Computed values

Ta5Ge3 in I4/mcm by r2SCAN+D3 → cell volume (Z = 4) 521.3 Å³
HfNiRhIr in Pmmm by r2SCAN → unit cell volume (4 atoms) 57.68 Å³, volume per atom 14.42 Å³
orthorhombic ScTaW2C4 in Pmmn by r2SCAN → volume of the unit cell (Z = 4) 348.2 Å³
rhombohedral CaCO3 in R32 by r2SCAN → cell volume (hexagonal axes) 187.8 Å³, number of formula units Z 3
monoclinic Rb2Ag2NpTe4 in C2/m by r2SCAN+rVV10 → volume of the conventional unit cell (18 atoms) 594.2 Å³
orthorhombic Ac2NiO4 in Immm by r2SCAN+U+rVV10 → volume of the unit cell (Z = 2) 220.1 Å³
tetragonal ZrNbC2 in P4/mmm by r2SCAN → unit cell volume 48.32 Å³, number of atoms in the cell 4, volume per atom 12.08 Å³
orthorhombic KV4O10 in Cmcm by MS2 → cell volume V 796.2 Å³, number of formula units Z 4, volume per atom 13.27 Å³
V2O5 in Cc by r2SCAN → unit cell volume 376.6 Å³, number of atoms in the cell 28
tetragonal Sr2Cu2ZnO2Te2 in I4/mmm by r2SCAN → cell volume 339.3 Å³, number of formula units Z 2
rhombohedral La2CoAg in R3m by PBEsol → cell volume V (hexagonal axes, Z = 3) 307.5 Å³
RuO2 in P42/mnm by GFN1-xTB (tight binding) → cell volume V 63.30 Å³, number of atoms in the cell 6
Ti2SSeTe2 in P3m1 by r2SCAN+rVV10 → unit-cell volume 145.6 Å³, number of formula units Z 1
CsRbLi2Cl4 in P4mm by r2SCAN+rVV10 → unit-cell volume 212.2 Å³, number of formula units Z 1
rhombohedral PbBiSbSe4 in R3m by r2SCAN+rVV10 → unit cell volume (hexagonal axes) 597.2 Å³, number of formula units Z 3
monoclinic K2AcLaSe4 in P2/m by MACE-MPA-0 (machine-learned potential) → unit-cell volume 273.3 Å³, number of formula units Z 1, volume per atom 34.16 Å³
cubic TaPdCu4 in F-43m by PBEsol → volume of the unit cell 303.1 Å³, number of atoms in the cell 24
rhombohedral SrPbS2 in R-3m by r2SCAN+rVV10 → volume of the conventional unit cell (hexagonal axes, 12 atoms) 322.6 Å³
orthorhombic Y2MnBBi in Cmcm by r2SCAN+rVV10 → unit cell volume 890.0 Å³, number of formula units Z 8
rhombohedral NiPt in R-3m by LDA → cell volume V (hexagonal axes, Z = 3) 76.44 Å³, volume per atom 12.74 Å³
orthorhombic Ag2NiI4 in Fmm2 by r2SCAN+U+rVV10 → unit cell volume (Z = 4) 964.3 Å³
hexagonal Ir2B3 in P63/mmc by PET-OMat-S (machine-learned potential) → cell volume V 101.3 Å³, number of formula units Z 2, volume per atom 10.13 Å³
orthorhombic Ti2HfSn in Cmcm by PBEsol → unit cell volume 296.6 Å³, number of formula units Z 4
hexagonal UAgAl in P63/mmc by PBEsol → conventional cell volume 113.1 Å³, number of atoms in the cell 6
tetragonal Ir3RhIn4 in I4/mmm by MACE-MPA-0 (machine-learned potential) → unit cell volume (Z = 2) 273.1 Å³
orthorhombic OsSb2 in Pnnm by LAK → unit cell volume (Z = 2) 135.1 Å³, volume per atom 22.51 Å³
orthorhombic NOCl in Pnma by HSE06+D3 → conventional cell volume (Z = 4) 230.3 Å³
tetragonal YCo2Si2 in I4/mmm by AM05 → unit cell volume 141.6 Å³, number of atoms in the cell 10
tetragonal Ta8W in I4/mmm by r2SCAN+rVV10 → unit cell volume (Z = 2) 317.0 Å³
α-Ti in P63/mmc by LDA → unit cell volume 32.43 Å³, number of atoms in the cell 2
orthorhombic Cu2GeSe3 in Imm2 by r2SCAN → conventional cell volume 258.8 Å³, number of formula units Z 2
monoclinic La2CoGe2 in C2/m by r2SCAN → unit cell volume (Z = 4) 468.4 Å³